{"compound": "InSe3", "space_group": "P1", "method": "r2SCAN+SOC", "remark": "The undoped crystal's own electrons and holes change the coefficient by 10 μV/K or more up to 10¹⁹ per cm³ at 900 K, and the second set's often at heavier doping and lower temperature too. Those values, of which some even have their sign reversed, hang on the gap, and on giving electrons and holes the same relaxation time. r2SCAN usually makes a gap too narrow. HSE06 gives these bands a gap of 1.38 eV", "undoped Seebeck coefficient (best conducting, 600 K) [μV/K]": -757, "undoped Seebeck coefficient (best conducting, 900 K) [μV/K]": -544, "undoped Seebeck coefficient (second, 600 K) [μV/K]": -44, "undoped Seebeck coefficient (second, 900 K) [μV/K]": 11, "undoped Seebeck coefficient (third, 600 K) [μV/K]": -630, "undoped Seebeck coefficient (third, 900 K) [μV/K]": -482}
{"compound": "Sc5Fe2Au", "space_group": "I4/mcm", "method": "r²SCAN", "volume [Å³ per atom]": 19.9}
{"compound": "TlBiSTe", "space_group": "R3m", "system": "on the lattice of KBiSTe", "method": "r²SCAN", "lowest optical phonon at the zone centre (negative if imaginary) [cm⁻¹]": 38.35}
{"compound": "Cu1 Eu1 F1 S1", "space_group": "No. 129", "method": "HSE", "theoretical least direct gap [eV]": 2.19}
{"compound": "Nb12 Sn3 Ta1", "space_group": "No. 47", "method": "r²SCAN", "mean Bader basin volume (Ta) [Å³]": 19.7, "mean Bader basin volume (Nb) [Å³]": 17.4, "mean Bader basin volume (Sn) [Å³]": 22.6}
{"compound": "Al2 S2 Se2 Zn1", "space_group": "No. 5", "system": "absolute temperature 600 K", "method": "r²SCAN", "lattice thermal conductivity (a) [W/(m K)]": 4.4, "lattice thermal conductivity (b) [W/(m K)]": 5.7, "lattice thermal conductivity (c) [W/(m K)]": 4.8}
{"compound": "Tl2NpO4", "space_group": "I4/mmm", "method": "r2SCAN+U", "magnetic moment [μB per atom]": 0.00}
{"compound": "monoclinic CaTiSiO5(100) on a hexagonal BaAgSb(0001) substrate", "method": "r2SCAN+rVV10 with HSE06 band edges", "valence offset (film less substrate) [eV]": -4.89, "conduction offset (film less substrate) [eV]": -0.508}
{"compound": "Dy5 O12 Tc2", "space_group": "No. 12", "method": "r²SCAN", "remark": "4f levels left out", "energy above hull [meV/atom]": 0.0, "density [g/cm³]": 8.07, "net moment without 4f moments [μB per formula unit]": 0.00}
{"compound": "zinc blende ZnS", "space_group": "No. 216", "system": "hydrogen substitutional on sulfur", "method": "HSE", "transition level above valence band (+1/-1) [eV]": 2.57, "transition level below conduction band (+1/-1) [eV]": 0.80}
{"compound": "Ga1 Ge1 Mn1", "space_group": "No. 139", "method": "r²SCAN", "density [g/cm³]": 6.90}
{"compound": "CdZnSi2As4", "space_group": "I-4", "system": "at 600 K", "method": "r²SCAN", "median free path (heat carriers) [nm]": 110, "median speed (heat carriers) [km/s]": 2.5, "median lifetime (heat carriers) [ps]": 37}
{"compound": "cubic dysprosium oxide", "system": "chlorine substitutional on oxygen", "method": "HSE", "remark": "further charges may be stable; 4f levels left out", "transition level above valence band (+1/0) [eV]": 4.79, "transition level below conduction band (+1/0) [eV]": 0.69, "transition level above valence band (0/-1) [eV]": 5.46, "transition level below conduction band (0/-1) [eV]": 0.02}
{"compound": "CdI2-type SiS2", "space_group": "P-3m1", "system": "electrons", "method": "HSE06+SOC", "highest power factor over relaxation time (300 K) [×10¹⁰ W/(m K² s)]": 29, "highest power factor over relaxation time (600 K) [×10¹⁰ W/(m K² s)]": 66, "highest power factor over relaxation time (900 K) [×10¹⁰ W/(m K² s)]": 100}
{"compound": "ordered VNbMo0.5W0.5P3", "space_group": "No. 146", "method": "OFR2", "theoretical band gap [eV]": 0.00}
{"compound": "CsPbCrCl6", "space_group": "P312", "method": "r2SCAN+U+rVV10", "nearest neighbours (Cr–Cl) [Å]": 2.37, "nearest neighbours (Pb–Cl) [Å]": 2.87, "nearest neighbours (Cs–Cl) [Å]": 3.42}
{"compound": "Ac1 K2 Np1 Te4", "space_group": "No. 10", "method": "r2SCAN+rVV10", "volume [Å³ per atom]": 38.8}
{"compound": "Sb2 Sc3 Se1", "space_group": "No. 71", "method": "r²SCAN", "shear modulus [GPa]": 46, "Young's modulus [GPa]": 115}
{"compound": "Ba2Cd(BO3)2", "space_group": "C2/m", "method": "r2SCAN shifted to the HSE06 gap", "refractive index at 589 nm (at 16° from c)": 1.78, "refractive index at 589 nm (along b)": 1.84, "refractive index at 589 nm (at 13° from a)": 1.84}
{"compound": "nesquehonite (MgCO3·3H2O)", "method": "r2SCAN+SOC", "valence spin splitting [meV]": 0.00, "valence spin splitting coefficient α [eV Å]": 0.00, "conduction spin splitting [meV]": 0.00, "conduction spin splitting coefficient α [eV Å]": 0.00}
{"compound": "C1 N4 Si2", "space_group": "No. 41", "system": "nitrogen self-interstitial", "method": "r2SCAN with HSE06 band edges", "transition level above valence band (-2/-3) [eV]": 4.70, "transition level below conduction band (-2/-3) [eV]": 1.07}
{"compound": "Ta2Si", "space_group": "Pnma", "system": "(101) surface", "method": "r²SCAN", "surface energy [J/m²]": 2.61}
{"compound": "S4 Se2 Ta1 W2", "space_group": "No. 156", "method": "r2SCAN+rVV10", "states at the Fermi level [per eV per atom]": 0.13}
{"compound": "MnSeO4", "space_group": "Cmcm", "system": "at 300 K", "method": "r2SCAN+U", "lattice thermal conductivity within one 100 nm grain (a) [W/(m K)]": 4.4, "lattice thermal conductivity within one 100 nm grain (b) [W/(m K)]": 2.5, "lattice thermal conductivity within one 100 nm grain (c) [W/(m K)]": 3.4}